Simulation summary

DFT-r2SCAN gives TiGeO4 (P2_1/c) a phonon entropy Sph(50 K) of 3.6 J/(mol K), a phonon entropy Sph(100 K) of 16.8 J/(mol K), a phonon entropy Sph(200 K) of 55.2 J/(mol K), a phonon entropy Sph(298 K) of 92.4 J/(mol K), a phonon entropy Sph(600 K) of 178.8 J/(mol K) and a phonon entropy Sph(1000 K) of 250.8 J/(mol K).
harmonic phonons (r2SCAN+U+rVV10, with PBEsol+U's Born charges) predicts that WCl3 (P6_3/mcm) has a high-to-low edge ratio of the lowest vibrational band gap in r2SCAN with a Hubbard U correction (1 if no gap exists) of 1.48, a vibrational zero-point energy at the r2SCAN+U level of 34.3 meV/atom, a r2SCAN+U vibrational entropy S_vib at 298 K of 136.4 J/(mol K) and a r2SCAN+U harmonic constant-volume heat capacity at 298 K of 92.0 J/(mol K).
PBEsol+DMFT predicts that GaMn2C MAX phase has an electronic specific-heat coefficient γ of 106.04 mJ/(mol K²).
r2SCAN+rVV10 predicts that glassy SiO2–Al2O3 (85.1 mol% SiO2, 14.9 mol% Al2O3) (remark: a learned potential made the glass; the cells have voids) has a vibrational entropy at 300 K of 1.71 k_B per atom and a zero-point energy of 101 meV/atom.
r2SCAN+U gives IrPtCoO6 (P-31c) a phonon entropy Sph(50 K) of 10.8 J/(mol K), a phonon entropy Sph(100 K) of 40.5 J/(mol K), a phonon entropy Sph(200 K) of 105.3 J/(mol K), a phonon entropy Sph(298 K) of 164.7 J/(mol K), a phonon entropy Sph(600 K) of 297.0 J/(mol K) and a phonon entropy Sph(1000 K) of 405.9 J/(mol K).
PBEsol+DMFT predicts that Ir2NiSe4 (C2/m) has an electronic specific-heat coefficient γ of 18.781 mJ/(mol K²).
r2SCAN+rVV10 gives amorphous As31Ge26Ga12Se31 (remark: a learned potential made the glass) a vibrational entropy at 300 K of 4.52 k_B per atom and a zero-point energy of 28.8 meV/atom.
DFT-r2SCAN gives Sn2RuY5 (Pnma) an E_hull of 0.0 meV/atom, a cohesive energy of 4.87 eV atom⁻¹, a Fermi-level density of states of 0.71 per eV per atom, an unrenormalized Sommerfeld coefficient γ0 of 13.36 mJ/(mol K²), a theoretical density of 6.00 g/cm3 and a SOC-corrected formation energy of -0.693 eV atom⁻¹.
DFT-r2SCAN gives PdSiP (C2/m) an E_hull of 89 meV/atom, a cohesive energy of 4.41 eV atom⁻¹, a Fermi-level density of states of 0.08 per eV per atom, an unrenormalized Sommerfeld coefficient γ0 of 0.60 mJ/(mol K²) and a theoretical density of 5.21 g/cm3.
PBEsol+DMFT predicts that FeZr2Hf4As2 (Amm2) (-3% [010] uniaxial strain, lateral dimensions fixed) has an electronic specific-heat coefficient γ of 23.778 mJ/(mol K²).
DFT-r2SCAN predicts that Ga8CoY2 (P4/mmm) has an E_hull of 21 meV/atom, a cohesive energy of 3.72 eV atom⁻¹, a Fermi-level density of states of 0.33 per eV per atom, an unrenormalized Sommerfeld coefficient γ0 of 8.5 mJ/(mol K²) and a theoretical density of 6.77 g/cm3.
DFT-r2SCAN predicts that SrYb2(PO4)2·2H2O (C2/m) has an E_hull of 143 meV/atom, a cohesive energy of 5.00 eV atom⁻¹, a Fermi-level density of states of 0.17 per eV per atom, an unrenormalized Sommerfeld coefficient γ0 of 7.6 mJ/(mol K²), a theoretical density of 5.07 g/cm3 and a SOC-corrected formation energy of -2.345 eV atom⁻¹.
r2SCAN, quasi-harmonic to first order, at constant pressure, with the electrons' part, if any predicts that WC-type HfS has a r2SCAN isobaric heat capacity at 300 K of 45.0 J/(mol K).
r2SCAN+U gives CoY2O5 (Pnma) an E_hull of 87 meV/atom, a Fermi-level density of states of 0.11 per eV per atom, an unrenormalized Sommerfeld coefficient γ0 of 2.08 mJ/(mol K²) and a theoretical density of 5.02 g/cm3.
r2SCAN+DMFT at 600 K with a fixed double counting gives NiMn3TaZr (R3m) (double counting: fixed, bands: r2scan, kelvin: 600) a minimum of the magnetic-ion character at the VBM and at the CBM (DMFT, 0 if gapless or if the gap is set by a wide band) of 0.00 % and an electronic heat capacity coefficient by DMFT of 33.0 mJ/(mol K²).
DFT-r2SCAN predicts that PuPaLi2Se4 (P2/m) has an E_hull of 26 meV/atom, a cohesive energy of 4.50 eV atom⁻¹, a Fermi-level density of states of 0.36 per eV per atom, an unrenormalized Sommerfeld coefficient γ0 of 6.80 mJ/(mol K²), a theoretical density of 6.93 g/cm3 and a SOC-corrected formation energy of -1.620 eV atom⁻¹.
DFT-r2SCAN predicts that V4GaSnC2 (P-6m2) has an E_hull of 46 meV/atom, a cohesive energy of 5.46 eV atom⁻¹, a Fermi-level density of states of 0.59 per eV per atom, an unrenormalized Sommerfeld coefficient γ0 of 11.12 mJ/(mol K²), a theoretical density of 6.88 g/cm3 and a SOC-corrected formation energy of -0.462 eV atom⁻¹.
PET-OMAD-S (machine-learned potential) gives In4C2SSe (I-4) a lowest optical phonon frequency at Γ (imaginary shown as negative) of 63.15 cm^-1, an average linear CTE at 300 K of 5.977 ppm/K, a macroscopic Grüneisen parameter at 300 K of 0.830, a CP(T = 300 K) of 172.00 J/(mol K) and a S(298.15 K) of 245.12 J/(mol K).
PET-OMat, harmonic, at constant volume, on a structure that the potential relaxed and DFT didn't gives Co2AgO4 (P2/c) a MLIP harmonic CV(298 K) of 128.8 J/(mol K).
DFT-r2SCAN predicts that CaAgSb (P-62m) has an E_hull of 0.0 meV/atom, a cohesive energy of 3.31 eV atom⁻¹, a Fermi-level density of states of 0.003 per eV per atom, an unrenormalized Sommerfeld coefficient γ0 of 0.021 mJ/(mol K²), a theoretical density of 6.02 g/cm3 and a SOC-corrected formation energy of -0.807 eV atom⁻¹.
r2SCAN+U predicts that SrMn2P2O8 (R-3) has a phonon entropy Sph(50 K) of 21 J/(mol K), a phonon entropy Sph(100 K) of 70 J/(mol K), a phonon entropy Sph(200 K) of 169 J/(mol K), a phonon entropy Sph(298 K) of 251 J/(mol K), a phonon entropy Sph(600 K) of 432 J/(mol K) and a phonon entropy Sph(1000 K) of 584 J/(mol K).
PBEsol+DMFT predicts that Sn2Co (I4/mcm) has an electronic specific-heat coefficient γ of 4.680 mJ/(mol K²).
PBEsol+DMFT gives Al2Ir2Fe2NiTi (P-4m2) (remark: not the ground state) an electronic specific-heat coefficient γ of 40.064 mJ/(mol K²).
DFT-r2SCAN predicts that Al2IrRh (P4/mmm) has an E_hull of 0.0 meV/atom, a cohesive energy of 6.04 eV atom⁻¹, a Fermi-level density of states of 0.30 per eV per atom, an unrenormalized Sommerfeld coefficient γ0 of 2.84 mJ/(mol K²), a theoretical density of 10.89 g/cm3 and a SOC-corrected formation energy of -1.088 eV atom⁻¹.
DFT-r2SCAN predicts that magnetite (Fe3O4) has an E_hull of 0.0 meV/atom, a cohesive energy of 5.26 eV atom⁻¹, a Fermi-level density of states of 0.45 per eV per atom, an unrenormalized Sommerfeld coefficient γ0 of 7.42 mJ/(mol K²) and a theoretical density of 5.28 g/cm3. Measurements on it find a cohesive energy of 4.97 eV per atom and a density of 5.17 g/cm³ (magnetite, specific gravity).
PBEsol+DMFT predicts that CoIrZrHf (F-43m) (remark: not the ground state) has an electronic specific-heat coefficient γ of 21.180 mJ/(mol K²).
a learned potential, harmonic, at constant volume, without any electrons' part, on a structure that the potential relaxed and DFT didn't gives GaCoFe3 (R-3m) a MLIP harmonic CV(298 K) of 114.0 J/(mol K).
PBEsol+DMFT predicts that Ni2CoGe (P4/mmm) has an electronic specific-heat coefficient γ of 26.532 mJ/(mol K²).
PBEsol+DMFT predicts that C8H5NiS5 (P2_1) (at 3 GPa) has an electronic specific-heat coefficient γ of 14.31 mJ/(mol K²).
PBEsol+DMFT predicts that MoCo3N4 (Pmn2_1) has an electronic specific-heat coefficient γ of 15.496 mJ/(mol K²).
PBEsol+DMFT predicts that Sn2Co2Ca (I4/mmm) has an electronic specific-heat coefficient γ of 9.135 mJ/(mol K²).
DFT-r2SCAN predicts that AgHfO5P (C2/c) has a heat capacity at 50 K and constant volume of 36.8 J/(mol K), a heat capacity at 100 K and constant volume of 72.0 J/(mol K), a heat capacity at 200 K and constant volume of 116.0 J/(mol K), a heat capacity at 298 K and constant volume of 142.4 J/(mol K), a heat capacity at 600 K and constant volume of 177.6 J/(mol K) and a heat capacity at 1000 K and constant volume of 190.4 J/(mol K).